Q: What does HSE06 give for AlBr<sub>6</sub>Fe (Cm, #8)?
A: The size of the largest magnetic moment inside any iron atomic sphere is 3.88 μB and the size of the largest magnetic moment inside any bromine atomic sphere is 0.19 μB.

Task: estimate the r²SCAN result for the Ti_Zr–Zr_Ti double antisite in O<sub>6</sub>Pb<sub>2</sub>TiZr (P4mm, #99) (charge: 0).
Answer: formation energy of a close antisite pair 0.32 eV

Q: What does r²SCAN give for Au4SiSb (P-1)?
A: The n(Au 5d) per atom summed over filled states is 9.7, the centre of gravity of the occupied Au 5d states with respect to the Fermi energy is -4.85 eV, the n(Si 3p) per atom summed over filled states is 3.1, the centre of gravity of the occupied Si 3p states with respect to the Fermi energy is -4.52 eV, the n(Sb 5s) per atom summed over filled states is 1.9 and the centre of gravity of the occupied Sb 5s states with respect to the Fermi energy is -9.14 eV.

Q: What does r²SCAN shifted to the HSE06 gap give for Sr$_{2}$ZnUO$_{6}$ (P2$_{1}$/c)?
A: The direct absorption onset at α = 1 μm⁻¹ is 4.60 eV, the calculated onset energy in excess of the band gap E<sub>g</sub> is 0.94 eV, the direct absorption onset at α = 10 μm⁻¹ is 4.91 eV, the absorption coefficient at 589 nm from direct transitions is 0.00 per μm and the ideal PCE at 0.5 μm absorber thickness (direct transitions only) is 0.1 %.